Calculations on TiIrCoAl (space group F-43m) with PBEsol+DMFT yield a γ of 21.672 mJ/(mol K²).
With harmonic phonons (r2SCAN, with PBEsol+U's Born charges), we obtain for Ba6SrCuSn8O24 (space group Amm2) (element: Cu) a first phonon band gap edge ratio from r2SCAN (upper/lower, 1 when there is no gap) of 1.05, a zero-point energy (ZPE) calculated with r2SCAN of 56.0 meV atom⁻¹, a r2SCAN phonon entropy Sph(298 K) of 928 J/(mol K), a harmonic heat capacity CV at 298 K (r2SCAN) of 816 J/(mol K), a mean vibration frequency of copper atoms with the r²SCAN meta-GGA of 222 cm-1 and a r²SCAN average force constant of copper of 245 N/m.
Calculations on CrRh2 (space group Cmcm) with DFT-r2SCAN yield an energy above hull (E_hull) of 47 meV atom⁻¹, a cohesive energy of 4.90 eV per atom, a density of states at the Fermi level of 0.88 per eV per atom, an unenhanced Sommerfeld coefficient γ of 6.21 mJ/(mol K²) and a volumetric mass density of 10.56 g cm⁻³.
With DFT-r2SCAN, we obtain for Ca8Pd2Sn (space group C2/m) an energy above hull (E_hull) of 78 meV atom⁻¹, a cohesive energy of 3.00 eV per atom, a density of states at the Fermi level of 0.49 per eV per atom, an unenhanced Sommerfeld coefficient γ of 12.8 mJ/(mol K²), a volumetric mass density of 3.16 g cm⁻³ and a formation enthalpy with spin-orbit coupling of -0.437 eV per atom.
Calculations on Tl3VBr7 (space group C2) with r2SCAN+U+rVV10 yield an energy above hull (E_hull) of 63 meV atom⁻¹, a density of states at the Fermi level of 0.11 per eV per atom, an unenhanced Sommerfeld coefficient γ of 3.0 mJ/(mol K²), a volumetric mass density of 5.97 g cm⁻³ and a formation enthalpy with spin-orbit coupling of -0.827 eV per atom.
Calculations on TiPt2Al (space group P4/mmm) with PBEsol+DMFT yield a γ of 8.084 mJ/(mol K²).
With r2SCAN+U, we obtain for Ag5Mn2Cl12 (space group C2/m) an energy above hull (E_hull) of 28 meV atom⁻¹, a density of states at the Fermi level of 0.42 per eV per atom, an unenhanced Sommerfeld coefficient γ of 19.0 mJ/(mol K²) and a volumetric mass density of 3.96 g cm⁻³.
With DFT-r2SCAN, we obtain for Pd5Ag4 (space group I4/mmm) an energy above hull (E_hull) of 10 meV atom⁻¹, a cohesive energy of 3.61 eV per atom, a density of states at the Fermi level of 0.46 per eV per atom, an unenhanced Sommerfeld coefficient γ of 9.81 mJ/(mol K²) and a volumetric mass density of 11.21 g cm⁻³.
With r2SCAN+rVV10, we obtain for Ag2SnSe2S (space group Cmc2_1) an isochoric heat capacity CV at T = 50 K of 68.4 J/(mol K), an isochoric heat capacity CV at T = 100 K of 108.0 J/(mol K), an isochoric heat capacity CV at T = 200 K of 135.6 J/(mol K), an isochoric heat capacity CV at T = 298 K of 142.8 J/(mol K), an isochoric heat capacity CV at T = 600 K of 147.6 J/(mol K) and an isochoric heat capacity CV at T = 1000 K of 148.8 J/(mol K).
With PBEsol+DMFT, we obtain for Zr3NbTi2Ge4 (space group Amm2) a γ of 22.80 mJ/(mol K²).
With r2SCAN+rVV10, we obtain for KTl4I5 (space group Immm) an isochoric heat capacity CV at T = 50 K of 200 J/(mol K), an isochoric heat capacity CV at T = 100 K of 234 J/(mol K), an isochoric heat capacity CV at T = 200 K of 245 J/(mol K), an isochoric heat capacity CV at T = 298 K of 248 J/(mol K), an isochoric heat capacity CV at T = 600 K of 249 J/(mol K) and an isochoric heat capacity CV at T = 1000 K of 249 J/(mol K).
Calculations on TlCoPaS3 (space group Cmcm) with DFT-r2SCAN yield an energy above hull (E_hull) of 1 meV atom⁻¹, a cohesive energy of 4.87 eV per atom, a density of states at the Fermi level of 0.24 per eV per atom, an unenhanced Sommerfeld coefficient γ of 3.42 mJ/(mol K²), a volumetric mass density of 6.98 g cm⁻³ and a formation enthalpy with spin-orbit coupling of -1.170 eV per atom.
With DFT-r2SCAN, we obtain for MgCu2Ag (space group Pmmn) an energy above hull (E_hull) of 87 meV atom⁻¹, a cohesive energy of 3.11 eV per atom, a density of states at the Fermi level of 0.27 per eV per atom, an unenhanced Sommerfeld coefficient γ of 2.52 mJ/(mol K²) and a volumetric mass density of 7.43 g cm⁻³.
Calculations on CaSr3S4 (space group P4/mmm) with PET-OMAD-S (machine-learned potential) yield a lowest optical-branch frequency at the BZ center (negative for an imaginary mode) of 61.11 cm-1, a linear CTE α_avg (300 K) of 15.40 ×10⁻⁶ K⁻¹, a linear thermal expansion coefficient perpendicular to the c axis at 300 K of 15.89 ×10⁻⁶ K⁻¹, a CTE ∥ c at 300 K of 14.42 ×10⁻⁶ K⁻¹, a mode-averaged Grüneisen parameter at T = 300 K of 1.614 and a heat capacity at 300 K under constant pressure of 192.72 J/(mol K).
With PBEsol+DMFT, we obtain for CoCuAl2 (space group Cmme) a γ of 1.228 mJ/(mol K²).
With PBEsol+DMFT, we obtain for Co9Al2Ga (space group Immm) a γ of 318.2 mJ/(mol K²).
With r2SCAN+rVV10, we obtain for Fr8I3Br4 (space group C2/m) an energy above hull (E_hull) of 78 meV atom⁻¹, a density of states at the Fermi level of 0.09 per eV per atom, an unenhanced Sommerfeld coefficient γ of 3.1 mJ/(mol K²), a volumetric mass density of 4.70 g cm⁻³ and a formation enthalpy with spin-orbit coupling of -1.678 eV per atom.
With r2SCAN, quasi-harmonic to first order, at constant pressure, with the electrons' part, if any, we obtain for Mo3Si4 (space group I4/mmm) a r2SCAN isobaric heat capacity at 300 K of 152.6 J/(mol K).
With DFT-r2SCAN, we obtain for Rh2IrO6 (space group Pnnm) an energy above hull (E_hull) of 98 meV atom⁻¹, a cohesive energy of 4.78 eV per atom, a density of states at the Fermi level of 0.50 per eV per atom, an unenhanced Sommerfeld coefficient γ of 10.53 mJ/(mol K²), a volumetric mass density of 8.43 g cm⁻³ and a formation enthalpy with spin-orbit coupling of -0.896 eV per atom.
Calculations on Ba2MgIr2Ga (space group Ibam) with DFT-r2SCAN yield an energy above hull (E_hull) of 66 meV atom⁻¹, a cohesive energy of 4.19 eV per atom, a density of states at the Fermi level of 0.35 per eV per atom, an unenhanced Sommerfeld coefficient γ of 4.98 mJ/(mol K²), a volumetric mass density of 8.25 g cm⁻³ and a formation enthalpy with spin-orbit coupling of -0.348 eV per atom.
Calculations on CaCo2Si2N (space group I4/mmm) with PBEsol+DMFT yield a γ of 12.780 mJ/(mol K²).
Calculations on CaMnGe2O6 (space group C2/c) with r2SCAN+U yield an isochoric heat capacity CV at T = 50 K of 26 J/(mol K), an isochoric heat capacity CV at T = 100 K of 81 J/(mol K), an isochoric heat capacity CV at T = 200 K of 152 J/(mol K), an isochoric heat capacity CV at T = 298 K of 188 J/(mol K), an isochoric heat capacity CV at T = 600 K of 229 J/(mol K) and an isochoric heat capacity CV at T = 1000 K of 242 J/(mol K).
With DFT-r2SCAN, we obtain for Hf3NbC2As2 (space group P3m1) an energy above hull (E_hull) of 17 meV atom⁻¹, a cohesive energy of 6.83 eV per atom, a density of states at the Fermi level of 0.43 per eV per atom, an unenhanced Sommerfeld coefficient γ of 8.08 mJ/(mol K²), a volumetric mass density of 10.82 g cm⁻³ and a formation enthalpy with spin-orbit coupling of -1.023 eV per atom.
Calculations on Ti2AlSi (space group P4/mmm) with PBEsol+DMFT yield a γ of 7.548 mJ/(mol K²).